First-principles data

1. Si2Zr (space group P6222): DFT-PBEsol unit-cell volume (9 atoms) 146.4 Å³
2. OPt2Zr2 (space group P4/mmm): BEEF-vdW unit-cell volume 82.11 Å³, number of atoms in the cell 5, volume per atom 16.42 Å³
3. As2FeHf6 (space group P-62m): mBEEF unit-cell volume 162.1 Å³, number of formula units Z 1
4. Ga2GeTe4 (space group I-4m2): DFT-PBEsol unit-cell volume (Z = 2) 376.1 Å³
5. Y2Cl2I3Br (space group P1): HSE06+D3(BJ) unit-cell volume 291.2 Å³, number of formula units Z 1
6. aphthitalite (K3NaO8S2): r²SCAN+rVV10 unit-cell volume 197.1 Å³, number of atoms in the cell 14
7. Ge4VW (space group F222): DFT-PBE unit-cell volume 368.8 Å³, number of formula units Z 4
8. InRh3S6 (space group I41/amd): r²SCAN+rVV10 unit-cell volume (80 atoms) 1546 Å³
9. GaInSe2 (space group Cm): PBE+D3(BJ) unit-cell volume 646.1 Å³, number of formula units Z 6, volume per atom 26.92 Å³
10. S2Sn (space group P63/mmc): PBE+D3(BJ) unit-cell volume 132.6 Å³, number of atoms in the cell 6, volume per atom 22.10 Å³
11. Sm3Zn11 (space group Immm): DFT-PBE unit-cell volume 519.1 Å³, number of formula units Z 2, volume per atom 18.54 Å³
12. Br6CrCu2 (space group C2/c): r²SCAN+U+rVV10 unit-cell volume 927.0 Å³, number of formula units Z 4